| Compound | Space group | System | Functional | Remark | Result |
|---|---|---|---|---|---|
| TaInTl₂S₂ | R3m, rhombohedral | - | r²SCAN+rVV10 | - | shear modulus μ 13 GPa; Young's modulus 37 GPa |
| Zn3BeTe4 | I-42m | Zn on Be's site | DD-RSH-CAM | - | transition level (−2/0) above E_v 3.13 eV; transition level (−2/0) below E_c 0.01 eV |
| rhombohedral NaHoS₂(10-14) grown on NaCl-type potassium iodide (100) | - | - | r²SCAN+rVV10 with HSE06 band edges | 4f levels left out | valence band lineup (NaHoS₂ measured from KI) 0.617 eV; conduction band lineup (NaHoS₂ measured from KI) -0.984 eV |
| Zn₅MgS₃Se₃ | P3m1, trigonal | - | r2SCAN meta-GGA | - | lowest zone-center optical phonon frequency (negative if imaginary) 32.90 cm-1; average electronic part of the relative permittivity 5.508; directionally averaged long-wavelength refractive index 2.347; extraordinary minus ordinary refractive index -0.014 |
| IrRbLiKH₆ | F-43m, cubic | - | DFT-LDA | without LO-TO splitting | highest Γ-point phonon frequency 2257 cm-1 |
| AlCa₂GeAs | P2₁/m, monoclinic | - | r2SCAN meta-GGA | - | 3p orbital population per Al atom (occupied states) 2.1; 4s orbital population per Ge atom (occupied states) 1.4; occupied Ge 4s band centre relative to the VBM -8.14 eV; 4p orbital population per Ge atom (occupied states) 3.7; occupied Ge 4p band centre relative to the VBM -2.21 eV; 4s orbital population per As atom (occupied states) 1.7 |
| Eu₂PbI₆ | R-3m, rhombohedral | recoil-free γ-ray resonance absorption by europium-151 | r²SCAN+rVV10 | - | Eu isomer shift relative to EuF₃ -13.2 mm/s; nuclear quadrupole coupling constant of europium 1.13 mm/s; electric field gradient V_zz at Eu 0.90 ×10²¹ V/m²; Eu quadrupolar asymmetry parameter η_Q 0.00 |
| rhombohedral Al₄C₃ | - | conduction-band electrons | HSE06 + spin-orbit coupling | - | thermopower S with 1e+18 carriers/cm³ at 600 K -612 μV K⁻¹; thermopower S with 1e+19 carriers/cm³ at 600 K -415 μV K⁻¹; thermopower S with 1e+20 carriers/cm³ at 600 K -228 μV K⁻¹; thermopower S with 1e+21 carriers/cm³ at 600 K -68 μV K⁻¹ |